DFT results

DFT-r2SCAN predicts that a Na_{i} center in a-Hf0.1818Si0.1818N0.1818O0.4545 (site average, Fermi energy at the valence-band edge, relative to body-centred cubic sodium) (remark: the same calculation in HSE06 failed its lab check in oxides; a learned potential made the glass) has an E_form for charge state +1 of -3.35 eV and an E_form for charge state 0 of -0.44 eV.
DFT-r2SCAN gives a V_{Al} center in a-Al0.4286N0.1429O0.4286 (EF = E_VBM, μ_Al = E(fcc Al) per atom, average over sites) (remark: the same calculation in HSE06 failed its lab check in oxides; a learned potential made the glass) an E_form for charge state -1 of 8.62 eV, an E_form for charge state -2 of 9.90 eV and an E_form for charge state -3 of 11.71 eV.
DFT-r2SCAN gives an Al_{i} center in a-La0.4O0.6 (EF = E_VBM, μ_Al = E(fcc Al) per atom, average over sites) (remark: the same calculation in HSE06 failed its lab check; a learned potential made the glass) an E_form for charge state +3 of -8.59 eV, an E_form for charge state +2 of -5.47 eV and an E_form for charge state +1 of -2.23 eV.
DFT-r2SCAN gives a Ta_{Ga} center in a-In0.1429Ga0.1429Zn0.1429O0.5714 (averaged over sites, EF = E_VBM, chemical potentials from bcc Ta and α-Ga) (remark: the same calculation in HSE06 failed its lab check; a learned potential made the glass) an E_form for charge state +2 of -5.82 eV and an E_form for charge state 0 of -1.51 eV.
DFT-r2SCAN gives an Y_{Al} center in a-Al0.2857Mg0.1429O0.5714 (site-averaged, EF at VBM, referenced to hcp Y and fcc Al) (remark: the same calculation in HSE06 failed its lab check; a learned potential made the glass) an E_form for charge state +1 of -0.20 eV, an E_form for charge state 0 of -0.18 eV and an E_form for charge state -1 of 4.42 eV.
DFT-r2SCAN predicts that a Be_{Ta} center in a-Ta0.2857O0.7143 (average over sites, Fermi level at the valence band maximum, relative to hcp Be and bcc Ta metals) (remark: the same calculation in HSE06 failed its lab check; a learned potential made the glass) has an E_form for charge state -1 of 7.72 eV, an E_form for charge state -2 of 9.46 eV and an E_form for charge state -3 of 10.24 eV.
DFT-HSE06 gives a H_{i} center in a-Si0.3333O0.6667 (site average at EF = Ev, μ from the H2 molecule) (remark: this method failed its lab check; a learned potential made the glass; HSE06 spreads holes too much in silica) an E_form for charge state +1 of -2.94 eV, an E_form for charge state 0 of 2.17 eV and an E_form for charge state -1 of 6.29 eV.
DFT-HSE06 predicts that a H_{i} center in a-La0.1818Hf0.1818O0.6364 (site average at EF = Ev, μ from the H2 molecule) (remark: this method failed its lab check; a learned potential made the glass; the carrier often lies away from the defect) has an E_form for charge state 0 of 1.50 eV.
DFT-r2SCAN predicts that Nb on Ge's site in amorphous GeO2 (mean over sites, Fermi level at the valence band's top, against bcc Nb and Ge) (remark: the same calculation in HSE06 failed its lab check; a learned potential made the glass) has an E_form for charge state +1 of -5.50 eV, an E_form for charge state 0 of -1.90 eV and an E_form for charge state -1 of 1.62 eV.
DFT-r2SCAN gives a Ca_{i} center in a-Si0.4N0.4O0.2 (EF = E_VBM, μ_Ca = E(fcc Ca) per atom, average over sites) (remark: the same calculation in HSE06 failed its lab check in oxides; a learned potential made the glass) an E_form for charge state +2 of -4.74 eV and an E_form for charge state +1 of -2.80 eV.
DFT-r2SCAN predicts that a P_{Al} center in a-Al0.25Hf0.125O0.625 (averaged over sites, EF = E_VBM, chemical potentials from black P and fcc Al metal) (remark: the same calculation in HSE06 failed its lab check; a learned potential made the glass) has an E_form for charge state +2 of -0.52 eV, an E_form for charge state +1 of 3.04 eV, an E_form for charge state 0 of 4.81 eV and an E_form for charge state -1 of 8.96 eV.
DFT-r2SCAN gives Sr on Zr's site in amorphous ZrO2 (mean over sites, Fermi level at the valence band's top, against fcc Sr and ω-Zr) (remark: the same calculation in HSE06 failed its lab check; a learned potential made the glass) an E_form for charge state 0 of 5.66 eV, an E_form for charge state -1 of 6.84 eV and an E_form for charge state -2 of 7.37 eV.